First-principles data

## Br₂Cs₂I₄Te (I4/mmm)
r²SCAN+rVV10 results
unit cell volume: 748.8 Å³
number of atoms in the cell: 18
volume per atom: 41.60 Å³

## Au₆In₃Nb₂Ta (Cmmm)
SOGGA results
cell volume V (Z = 2): 427.9 Å³

## Br₆Cs₂Sn (Fm-3m)
DFT-PBE results
volume of the conventional unit cell: 1422 Å³
number of atoms in the cell: 36

## AsGaInP (I-4m2)
optB88-vdW results
unit cell volume: 818.7 Å³
number of formula units Z: 8
volume per atom: 25.58 Å³

## LiInZrSe3 (P21/m)
DFT-r2SCAN results
unit cell volume (Z = 2): 304.1 Å³

## InNaS (Cmcm)
DFT-HSE06 results
volume of the unit cell: 305.3 Å³
number of atoms in the cell: 12

## L12 Pd3Pt (Pm-3m)
DFT-PBE results
unit cell volume: 61.50 Å³
number of atoms in the cell: 4

## AgErPb (P-62m)
DFT-r2SCAN results
conventional cell volume (9 atoms): 216.0 Å³

## AlMnOs (P4/nmm)
DFT-PBEsol results
conventional cell volume (Z = 2): 74.70 Å³
volume per atom: 12.45 Å³

## MnPtCuGa (F-43m)
DFT-r2SCAN results
cell volume V (16 atoms): 223.7 Å³

## InNaO₂ (P6₃/mmc)
MACE-MPA-0 (machine-learned potential) results
volume of the unit cell: 104.7 Å³
number of formula units Z: 2

## CVW (P3m1)
DFT-r2SCAN results
unit cell volume (3 atoms): 34.83 Å³
volume per atom: 11.61 Å³

## Cd₃SeTe₂ (P-3m1)
DFT-PBEsol results
unit cell volume: 153.1 Å³
number of atoms in the cell: 6

## Pb₂S₂SeZn (Cm)
PET-MAD-S 1.6 (machine-learned potential) results
unit cell volume: 325.9 Å³
number of atoms in the cell: 12

## B₄Os₃ (P6₃/mmc)
DFT-r2SCAN results
volume of the conventional unit cell: 136.6 Å³
number of formula units Z: 2

## AlO₃PSe (P1)
r²SCAN+rVV10 results
volume of the unit cell: 104.7 Å³
number of formula units Z: 1

## AuEuGeZn₂ (I4mm)
PET-OMat-S (machine-learned potential) results
volume of the conventional unit cell (Z = 2): 204.5 Å³

## MoTe₆VZr (Cm)
rVV10 results
conventional cell volume (18 atoms): 496.2 Å³

## TaMo15 (Pm-3m)
DFT-r2SCAN results
unit cell volume (Z = 1): 252.0 Å³

## Ge₉Si (Imm2)
SevenNet-l3i5 (machine-learned potential) results
cell volume V: 467.5 Å³
number of formula units Z: 2
volume per atom: 23.38 Å³

## Ag₂BaHfS₄ (I222)
rev-vdW-DF2 results
unit cell volume (16 atoms): 398.2 Å³

## I₂InTl (P4/mmm)
DFT-PBEsol results
volume of the conventional unit cell (Z = 1): 139.1 Å³
volume per atom: 34.77 Å³

## Nb3Rh (Pm-3n)
PET-OMat-S (machine-learned potential) results
unit-cell volume: 138.5 Å³
number of formula units Z: 2

## Tl3TaS4 (P-43n)
r²SCAN+rVV10 results
unit-cell volume: 513.3 Å³
number of atoms in the cell: 16
volume per atom: 32.08 Å³